Computed values

Sr-Ag-Ga compound Sr2Ag2Ga (C2/c), (100) face, 15.0 Å film | HISS | calculated band gap: 0.0 eV
strontium arsenide Sr5As4 (Cmce), p-type transport | HSE06 with spin–orbit coupling | highest power factor over relaxation time (300 K): 7.1 ×10¹⁰ W/(m K² s) | highest power factor over relaxation time (600 K): 13 ×10¹⁰ W/(m K² s) | highest power factor over relaxation time (900 K): 16 ×10¹⁰ W/(m K² s)
TiW2Ru5Al2 (P4/mmm) | PBEsol (remark: without LO-TO splitting) | highest zone-center phonon frequency: 365 cm⁻¹
potassium chromium selenide KCr5Se8 (C2/m) | r2SCAN | energy above hull: 0.0 meV/atom | cohesive energy: 3.70 eV/atom | density: 5.05 g/cm³
Sc-Mg-Ga compound Sc3Mg2Ga4 (C2/m) | r2SCAN | nearest neighbours (Ga–Ga): 2.57 Å | nearest neighbours (Mg–Ga): 2.61 Å | nearest neighbours (Sc–Ga): 2.94 Å
Ni2Ta4S7O5 (Amm2) | HSE06 (remark: doubtful) | formation energy: -1.5 eV per atom
Nb2PS10 (P21212), (001) surface, ending in S over 2 S, from the bulk band edges | HSE06 | surface ionization energy: 5.8 eV
Cs2ReI4Br2 (C2/m) | r2SCAN+rVV10 | mean electron effective mass: 7.20 electron masses
iron aluminum silicide Fe3Al2Si (P-3m1), In_Si defect, 1 in 9 | PBEsol | density of states within about 0.4 eV of the Fermi level: 0.934 states/eV per atom | spin polarisation near the Fermi level: -34.61 % | net spin moment of the cell: 9.912 μB | largest spin moment on one atom: 0.559 μB
bismuth indium iridium oxide BiIn2IrO8 (Cmmm) | r2SCAN and PBEsol+U | electronic permittivity: 9.08 | ionic permittivity: 11.4 | refractive index: 3.01 | birefringence: 0.890 | reflectance below the gap: 0.252 | electronic polarisability: 26.5 Å³ per formula unit
SiH3I (Pmn2_1), at 4.5 GPa | rVV10 | lowest optical phonon at the zone centre (negative if imaginary): 60.71 cm⁻¹
titanium nitride Ti6N (P-31c) | r2SCAN | formation energy: -0.6 eV per atom
Ba-Au-Al compound Ba4Au3Al (Pmm2) | r2SCAN | mean Bader charge (Ba): 1.15 e | mean Bader charge (Au): -1.46 e | mean Bader charge (Al): -0.21 e
antifluorite K2ReCl6 (Fm-3m) | evGW@r2SCAN (remark: not the ground state) | calculated band gap: 4.6 eV
rubidium beryllium scandium chloride RbBe2ScCl8 (R-3) | r2SCAN with spin–orbit coupling | valence spin splitting: 0.00 meV | valence spin splitting coefficient α: 0.00 eV Å | conduction spin splitting: 0.00 meV | conduction spin splitting coefficient α: 0.00 eV Å
titanium zinc nitride Ti2ZnN (Cmcm), compare: mixture | PBEsol against the same mixture relaxed again | energy in PBEsol above the mixture of its competing phases: -15 meV per atom